Calculated properties

Q: What does r²SCAN give for Zr₄O (zirconium oxide) (R3̄, No. 148)?
A: The worst-axis ρ0λ is 55.6 ×10⁻¹⁶ Ω m².

Q: What does r²SCAN give for intermetallic Ni₅Rh₄Ir (C2/m, No. 12)?
A: The worst-axis ρ0λ is 10.7 ×10⁻¹⁶ Ω m² and the degree of transport spin polarisation is -13 %.

Q: What does r²SCAN give for P₃S₄SeY₈ (R3̄m, No. 166)?
A: The worst-axis ρ0λ is 20.0 ×10⁻¹⁶ Ω m².

Q: What does r²SCAN give for La4NiRh2 (Fdd2)?
A: The worst-axis ρ0λ is 50.0 ×10⁻¹⁶ Ω m².

Q: What does r²SCAN give for intermetallic Mg₂Pt₉Zn (P4/mmm, No. 123)?
A: The worst-axis ρ0λ is 8.74 ×10⁻¹⁶ Ω m².

Q: What does r²SCAN give for Ti₂CoAs (titanium cobalt arsenide) (P2₁/m, No. 11)?
A: The worst-axis ρ0λ is 23.4 ×10⁻¹⁶ Ω m².

Q: What does r²SCAN give for Mn₂GaV₂Se₈ (manganese gallium vanadium selenide) (Imm2, No. 44)?
A: The worst-axis ρ0λ is 268 ×10⁻¹⁶ Ω m² and the degree of transport spin polarisation is 98 %.

Q: What does r²SCAN give for Ba₂PdPt₄As₃ (barium palladium platinum arsenide) (P4̄m2, No. 115)?
A: The worst-axis ρ0λ is 30.9 ×10⁻¹⁶ Ω m².